Within r2SCAN, ZnAl2SnBi4 [I-42m] is found to have a volume of the conventional unit cell of 536.0 Å³ and a number of atoms in the cell of 16.
Sc2PAs [P63/mmc] was studied in SCAN, where its volume of the conventional unit cell equals 158.9 Å³, its number of atoms in the cell equals 8 and its volume per atom equals 19.86 Å³.
tetragonal Zr4Nb4Ni [No. 139] was studied in PET-OMat-S (machine-learned potential), where its volume of the conventional unit cell (18 atoms) equals 347.6 Å³.
Within r2SCAN, hexagonal GdCo4B [No. 191] is found to have a volume of the conventional unit cell of 149.3 Å³ and a number of atoms in the cell of 12.
trigonal SrBeSbH [No. 156] was studied in HISS+SOC, where its volume of the conventional unit cell (4 atoms) equals 75.81 Å³.
InScPI [P-6m2] was studied in rev-vdW-DF2, where its volume of the conventional unit cell equals 247.2 Å³ and its number of formula units Z equals 2.
Within r2SCAN+D3(BJ)-ATM, triclinic C12H4F4Cl2Se2 [No. 2] is found to have a volume of the conventional unit cell of 322.5 Å³ and a number of formula units Z of 1.
Within r2SCAN, orthorhombic Fe2GeN3 [No. 36] is found to have a volume of the conventional unit cell of 271.9 Å³ and a number of atoms in the cell of 24.
tetragonal WTeO6 [No. 123] was studied in LDA, where its volume of the conventional unit cell equals 107.7 Å³ and its number of formula units Z equals 1.
cotunnite-type magnesium hydride was studied in WC, where its volume of the conventional unit cell (Z = 4) equals 98.43 Å³.
La2CoIn8 [P4/mmm] was studied in PBEsol, where its volume of the conventional unit cell (Z = 1) equals 262.4 Å³ and its volume per atom equals 23.86 Å³.
rhombohedral TiVF6 [No. 148] was studied in r2SCAN+U, where its volume of the conventional unit cell (hexagonal axes, Z = 3) equals 332.2 Å³.
BaCaPt2N2 [P-4m2] was studied in PBEsol, where its volume of the conventional unit cell (6 atoms) equals 109.8 Å³.
tetragonal ScPt5Al2 [No. 139] was studied in r2SCAN, where its volume of the conventional unit cell equals 240.8 Å³, its number of formula units Z equals 2 and its volume per atom equals 15.05 Å³.
orthorhombic Lu3Ho2Ni2In4 [No. 55] was studied in PBE, where its volume of the conventional unit cell (Z = 2) equals 498.5 Å³.
Within r2SCAN+rVV10, triclinic K2H2C(CO3) [No. 2] is found to have a volume of the conventional unit cell of 716.0 Å³, a number of formula units Z of 6 and a volume per atom of 13.26 Å³.